Crystal  Symmetry  expt.  Functional  Result
IrPSe  P213  density 10.3 g/cm³ (pyrite type, 298 K, ordered, X-ray density)  r2SCAN+rVV10  density 10.21 g/cm^3; energy relative to competing phases 17 meV per atom; cohesive energy of the solid 5.36 eV per atom
CaAl2O4  No. 15  CaAl2O4 (P21/c): density 2.98 g/cm³  r2SCAN  density 3.46 g/cm^3; energy relative to competing phases 35 meV per atom; cohesive energy of the solid 6.24 eV per atom
Tl2Fe2O3(OH)4·H2O  No. 1  -  r2SCAN+U+rVV10  density 5.44 g/cm^3; energy relative to competing phases 100 meV per atom
K8Cu3O8  C2/m  -  r2SCAN  density 3.46 g/cm^3; energy relative to competing phases 47 meV per atom; cohesive energy of the solid 3.33 eV per atom
ScNiPtGa4  P4/mmm  -  r2SCAN  density 8.85 g/cm^3; cohesive energy of the solid 4.36 eV per atom; total DOS at the Fermi energy 0.291 per eV per atom
BaPtAs2  No. 63  -  r2SCAN+rVV10  density 8.07 g/cm^3; cohesive energy of the solid 4.58 eV per atom; total DOS at the Fermi energy 0.03 per eV per atom
NaLiB2C2  No. 164  -  r2SCAN  density 2.46 g/cm^3; energy relative to competing phases 16 meV per atom; cohesive energy of the solid 5.32 eV per atom
BaSb2O4  P-1  -  r2SCAN+rVV10  density 6.01 g/cm^3; cohesive energy of the solid 4.72 eV per atom
LaOsC  No. 131  -  PBE  density 9.92 g/cm^3; energy relative to competing phases 189 meV per atom; cohesive energy of the solid 6.87 eV per atom; total DOS at the Fermi energy 0.64 per eV per atom
Sc3Ti2Si3  No. 193  -  PBE  density 3.69 g/cm^3; energy relative to competing phases 10 meV per atom; cohesive energy of the solid 5.34 eV per atom; total DOS at the Fermi energy 0.98 per eV per atom
KCuMnF6  No. 49  -  r2SCAN  density 3.64 g/cm^3; energy relative to competing phases 34 meV per atom; cohesive energy of the solid 4.05 eV per atom
RbCuNi2S4  No. 12  -  r2SCAN  density 3.52 g/cm^3; energy relative to competing phases 40 meV per atom; cohesive energy of the solid 3.84 eV per atom
GaAlPSe  R-3m  -  optB86b-vdW  density 3.76 g/cm^3; energy relative to competing phases 8 meV per atom
Zr4IrTe3  P-6m2  -  r2SCAN  density 8.28 g/cm^3; energy relative to competing phases 118 meV per atom; cohesive energy of the solid 5.49 eV per atom; total DOS at the Fermi energy 0.51 per eV per atom
Be4NpN4  No. 87  -  r2SCAN  density 7.22 g/cm^3; energy relative to competing phases 83 meV per atom; cohesive energy of the solid 5.52 eV per atom; total DOS at the Fermi energy 0.04 per eV per atom
KLi4Nb5O10  No. 187  -  r2SCAN  density 5.67 g/cm^3; energy relative to competing phases 10 meV per atom; cohesive energy of the solid 5.93 eV per atom